Calculated properties

Compound, Space group, System, Method, Remark, Result
tetragonal In16Ni3Y4, #123, -, r²SCAN, -, imaginary part of the interband dielectric function at 0.5 eV 82; imaginary part of the interband dielectric function at 0.75 eV 59; imaginary part of the interband dielectric function at 1 eV 42; imaginary part of the interband dielectric function at 1.25 eV 39; imaginary part of the interband dielectric function at 1.5 eV 36; imaginary part of the interband dielectric function at 2 eV 31
trigonal Ag2S2Sr, #164, "(10-12) face, S termination above Ag, from the bulk band edges", r²SCAN, -, surface electron affinity χ 3.71 eV
orthorhombic Ni8PY2, #38, -, r²SCAN, -, Y 4d electron count per atom (filled states) 2.3; occupied Y 4d band centre relative to E_F -2.84 eV; Ni 3d electron count per atom (filled states) 8.9; occupied Ni 3d band centre relative to E_F -2.02 eV; P 3p electron count per atom (filled states) 3.8; occupied P 3p band centre relative to E_F -5.10 eV
orthorhombic F3ISn2, #20, 119Sn Mössbauer spectrum, r²SCAN, -, "δ_IS (Sn, rel. to CaSnO3 or SnO2) 3.72 mm/s; quadrupole splitting ΔE_Q of Sn 1.34 mm/s; main component V_zz of the EFG tensor at Sn -16.1 ×10²¹ V/m²; asymmetry parameter η of the Sn EFG tensor 0.17"
trigonal F6MnNiZn, #163, -, r²SCAN+U, -, ΔH_f -2.61 eV/atom
monoclinic B2NiO6Sr2, #12, temperature: 600 K, r²SCAN+U, -, median free path of the heat carriers 6.7 nm; median v_g of heat-carrying phonons 3.0 km/s; τ_median of heat-conducting phonons 2.1 ps
tetragonal Ag3Au12Mn, #123, -, r²SCAN, -, net magnetization 0.00 μB per atom
Pd8BAs2, C2/m, -, r²SCAN, -, DOS at the Fermi level 0.35 per eV per atom
orthorhombic Ba5Rh, #51, -, r²SCAN, -, ΔH_f -0.09 eV/atom
α-Mn3O4, -, -, r²SCAN+U, -, elastic shear modulus 50 GPa; E 134 GPa
rhombohedral CHf2In2, #166, -, r²SCAN, -, "resistivity × MFP, worst axis 61.6 ×10⁻¹⁶ Ω m²"
monoclinic Ni2RuY8, #12, -, r²SCAN, -, magnetisation μ_0M 0.022 T; degree of spin polarisation at the Fermi energy -7 %
rhombohedral NbRb3Se3Te, #160, "neutral niobium self-interstitial, 32-site supercell", PBEsol, -, total spin magnetic moment of the cell 1 Bohr magnetons; maximum local spin moment 0.506 Bohr magnetons
orthorhombic CPtZr3, #63, -, r²SCAN, -, mean Bader charge on zirconium atoms 1.53 e; mean Bader charge on platinum atoms -2.37 e; mean Bader charge on carbon atoms -2.22 e
orthorhombic Ag3Sn(001)/orthorhombic GeSe(100) interface, -, -, r²SCAN+rVV10, this method failed a lab check: work of separation, work of separation W_sep 0.62 J m-2
cubic SrMnO3(110)/cubic CsH(110) junction, -, -, r²SCAN+rVV10 with HSE06 band edges, -, valence band offset of the film with respect to the substrate -1.68 eV; conduction band offset of the film with respect to the substrate -2.95 eV
triclinic C16H13N3O2, #2, -, r²SCAN+rVV10, -, electron effective mass m_e* at 4° from c 6.4 m₀; electron mass 10° off the a-axis 34 m₀
monoclinic F5KLiY, #14, -, r²SCAN, -, ΔH_f -3.81 eV/atom
monoclinic ClI2OTa, #12, -, r²SCAN+rVV10, -, mean atomic volume 28.9 Å³/atom
"fcc Ag(100)/monoclinic Ba3P14(010) interface, lattice match 3", -, -, r²SCAN+rVV10, -, shortest nearest-neighbor distance across the interface 2.47 Å; interface dipole 0.189 eV
Ir3Rh2, I4/mmm, -, PBEsol+DMFT, -, long-time d-shell moment in the paramagnet (maximum over sites) 0.089 Bohr magnetons; maximum equal-time d-shell moment 1.300 Bohr magnetons; QP mass enhancement 1.072
cubic Co2PtS4, #227, temperature: 600 K, r²SCAN, -, phonon frequency at 50% of cumulative κ_lat (grain size 100 nm) 67 cm⁻¹; phonon frequency at 90% of cumulative κ_lat (grain size 100 nm) 214 cm⁻¹
ScZn2Sn, P4/mmm, "Sn and Zn on each other's sites, charge: 0", r²SCAN, -, formation energy of a pair of neighbouring anti-site defects 0.37 eV
cubic ordered Mg0.25Cd0.75S, #215, lithium on the magnesium site, "the study of a defect (r²SCAN+rVV10, along one configuration coordinate)", -, full width at half height of the defect luminescence band at room temperature 0.46 eV; Huang–Rhys parameter S of the defect center 32.7
monoclinic AgCoTe4, #12, -, r²SCAN+rVV10, -, C46 4.8 GPa
tetragonal CoFe2Ni2Pt, #99, "-2.4% equibiaxial strain in (110), other strain components zero", r²SCAN+rVV10, -, electronic density of states near the Fermi level (within about 0.2 eV) 0.782 states/eV per atom; spin polarization P close to the Fermi level -62.89 %; maximum local spin moment 2.974 Bohr magnetons; energy difference ΔE with respect to the unstrained lattice 20.37 meV/atom; mean biaxial stress (tension positive) -12.35 GPa
tetragonal ordered Hf0.5Zr0.5N, #123, -, r²SCAN, -, "v_F (rms) 10.72 10⁵ m/s; ω_p,a 8.96 eV; Drude plasma frequency for E ∥ b 8.96 eV; plasma frequency along the c axis 9.06 eV"
rutile O2Sn, -, nitrogen–hydrogen complex (N_O–H_i), HSE06, N_O–H_i(+5) may not be converged; the host may rearrange around N_O–H_i(+5); shallow levels aren't counted, max. stable charge state 5 e
orthorhombic CuPd, #59, -, r²SCAN, -, "density 10.59 g/cm^3; ⟨d_NN⟩ 2.549 Å; unit-cell parameter a 2.708 Å; b-axis length 3.706 Å; c-axis lattice parameter 5.310 Å; ⟨d_NN⟩ (Cu site, 12-fold coordination) 2.644 Å"
tetragonal AsGeTa, #107, -, r²SCAN+SOC, doubtful: it includes the strain energy of another functional's geometry, ΔH_f -0.21 eV/atom
cubic Cl3Li13N10P4, #225, -, r²SCAN, -, d_NN(P–N) 1.57 Å; d_NN(Li–N) 2.06 Å; d_NN(Li–Cl) 2.39 Å
In0.0625Ga0.9375As0.75P0.25/In0.25Al0.25Ga0.5P on AlP0.75Sb0.25(001), -, -, HSE06+SOC, -, conduction band offset of the second layer with respect to the first layer 0.101 eV; valence band offset of the first layer with respect to the second layer 0.461 eV; computed energy gap of the first layer 1.46 eV; computed energy gap of the second layer 2.02 eV